First-principles data

Crystal & Space group & Theory & Remark & Result \\
\hline
RhPd3 & Pmmm & DFT-r2SCAN & doubtful & cell volume V (Z = 1) 59.32 Å³; volume per atom 14.83 Å³ \\
intermetallic Ti$_{2}$Ag$_{5}$ & I4/mmm & DFT-r2SCAN & - & volume of the conventional unit cell (Z = 2) 240.9 Å³ \\
strontium nickel platinum germanide (Sr$_{2}$NiPt$_{3}$Ge$_{4}$) & P$\bar{4}$m2 & MACE-MPA-0 (machine-learned potential) & - & unit cell volume (10 atoms) 196.3 Å³ \\
magnesium zinc oxide (Mg$_{3}$ZnO$_{4}$) & Pm$\bar{3}$m & DFT-PBEsol & - & volume of the conventional unit cell 75.58 Å³; number of formula units Z 1; volume per atom 9.448 Å³ \\
CuPbF6 & P-1 & DFT-PBEsol & - & unit cell volume 118.0 Å³; number of atoms in the cell 8 \\
Y5La3Sb8 & R-3m & MACE-MPA-0 (machine-learned potential) & - & volume of the conventional unit cell (hexagonal axes) 1533 Å³; number of formula units Z 3 \\
intermetallic BaAu$_{2}$Zn & R$\bar{3}$m & DFT-r2SCAN & - & unit cell volume (hexagonal axes) 304.7 Å³; number of formula units Z 3 \\
thorium ruthenium silicide (ThRu$_{3}$Si$_{2}$) & P6/mmm & PET-MAD-S 1.6 (machine-learned potential) & - & conventional cell volume (6 atoms) 97.53 Å³ \\
SiO$_{2}$ & I4$_{1}$/amd & PET-OMat-S (machine-learned potential) & - & cell volume V 105.8 Å³; number of formula units Z 4; volume per atom 8.818 Å³ \\
rock-salt CaSe & - & PET-OMat-S (machine-learned potential) & - & unit-cell volume (8 atoms) 212.6 Å³; volume per atom 26.57 Å³ \\
barium silver arsenide (BaAg$_{2}$As$_{4}$) & I4/mmm & r2SCAN+rVV10 & - & unit-cell volume 361.9 Å³; number of atoms in the cell 14 \\
Na$_{2}$HOBr & P2$_{1}$/m & DFT-r2SCAN & - & unit-cell volume (10 atoms) 165.9 Å³ \\
strontium nickel oxide (Sr$_{3}$NiO$_{5}$) & P2$_{1}$/m & r2SCAN+U & - & unit cell volume (Z = 2) 251.3 Å³ \\
antiperovskite Ca3PbO & Pm-3m & DFT-PBEsol & - & unit cell volume (5 atoms) 111.0 Å³ \\
KBSi$_{2}$O$_{6}$ & P2$_{1}$2$_{1}$2$_{1}$ & DFT-PBEsol & - & cell volume V (40 atoms) 491.8 Å³ \\
Sn$_{6}$Ge$_{2}$Te$_{3}$Se$_{5}$ & I4/mmm & SG4 & - & conventional cell volume (32 atoms) 846.1 Å³; volume per atom 26.44 Å³ \\
magnesium copper aluminum arsenide (MgCuAlAs$_{2}$) & P3m1 & DFT-PBE & - & unit-cell volume 95.10 Å³; number of atoms in the cell 5 \\
Na2O & Fm-3m & DFT-r2SCAN & - & conventional cell volume 165.5 Å³; number of atoms in the cell 12 \\
intermetallic Zr$_{3}$Al & Pmmn & DFT-PBEsol & - & volume of the unit cell 164.0 Å³; number of atoms in the cell 8 \\
zinc-blende SiC & - & DFT-PBE & - & cell volume 83.63 Å³; number of atoms in the cell 8 \\
BaCa$_{5}$Si$_{2}$O$_{2}$ & Imm2 & DFT-r2SCAN & - & cell volume V 453.6 Å³; number of formula units Z 2; volume per atom 22.68 Å³ \\
Ca$_{4}$BiTeSBr & I$\bar{4}$m2 & rVV10 & - & unit cell volume (Z = 2) 482.1 Å³; volume per atom 30.13 Å³ \\
In5AlO4 & P2/m & DFT-r2SCAN & - & conventional cell volume (60 atoms) 1028 Å³ \\
cubic GaP & - & PBE+D3(BJ) & - & unit cell volume 165.2 Å³; number of formula units Z 4 \\